formula; symmetry; theory; net magnetic moment [μB per formula unit]
MgAlCm3S7; P6_3; DFT (r2SCAN); 0.00